## AgInAl4Se8 (C2)
r2SCAN+rVV10 results
electron effective mass at 5° from the c axis: 0.19 m_e
effective mass of conduction electrons along a direction inclined 5° to the reciprocal lattice vector a*: 0.23 m_e
electron effective mass along the b axis: 0.36 m_e